Computed values

[r2SCAN+rVV10] GaAl2Te3 [C2/m]: formation energy from the elements = -0.44 eV/atom
[r2SCAN+rVV10] Sr3AsO [Cmcm]: V_zz at the As nucleus = 1.36 ×10²¹ V/m², quadrupole asymmetry parameter for arsenic = 0.47, abs(C_Q) for As = 10.2 MHz, highest As NQR frequency = 5.29 MHz, V_zz at the O nucleus = 1.14 ×10²¹ V/m², quadrupole asymmetry parameter for oxygen = 0.36
[hybrid DFT (HSE06)] Ag2TlNbO4 [I-42m]: average volume per atom = 17.4 Å³ per atom
[DFT (r2SCAN)] Y6In5Ga [Cmmm]: imaginary part of the dielectric constant due to interband transitions at 0.5 eV = 12, imaginary part of the dielectric constant due to interband transitions at 0.75 eV = 16, imaginary part of the dielectric constant due to interband transitions at 1 eV = 37, imaginary part of the dielectric constant due to interband transitions at 1.25 eV = 44, imaginary part of the dielectric constant due to interband transitions at 1.5 eV = 34, imaginary part of the dielectric constant due to interband transitions at 2 eV = 26
[DFT (r2SCAN)] SrPd2As [Pnma]: V_zz at the Sr nucleus = 4.03 ×10²¹ V/m², quadrupole asymmetry parameter for strontium = 0.40, abs(C_Q) for Sr = 29.7 MHz, highest Sr NQR frequency = 4.89 MHz, V_zz at the As nucleus = -8.67 ×10²¹ V/m², quadrupole asymmetry parameter for arsenic = 0.96
[r2SCAN+rVV10] niobium (110)/baddeleyite-structured zirconia (111) (remark: this method failed a lab check: a work of adhesion's change between two substrates): interfacial cleavage energy = 2.17 J/m2, work of adhesion (capped at twice the metal surface energy) = 2.17 J/m2, equilibrium wetting angle θ_eq = 97 °
[hybrid DFT (HSE06)] InGa5Al2O12 [P1]: formation energy from the elements = -2.15 eV/atom
[r2SCAN+rVV10] C2/c Li3TaO4(001) on C2/c SrGa4O7(100): work of separation (WoS) = 1.79 J/m2, shortest interatomic distance across the interface = 1.85 Å, interfacial dipole energy = -1.44 eV
[DFT (r2SCAN)] K2AgTlI4 [P2/m]: orientationally averaged effective hole mass (harmonic average) = 1.450 mₑ
[r2SCAN+U+rVV10] Rb3NaV2Cl9 [C2/m]: hull distance = 27 meV atom⁻¹, volumetric mass density = 3.07 g/cc
[DFT (r2SCAN)] Sc5Ag3 [P4/mmm]: density of states at the Fermi energy = 0.68 per eV per atom
[OFR2] Sc2SbTe [R-3m]: electronic density of states near the Fermi level (within about 0.4 eV) = 0.556 states/eV per atom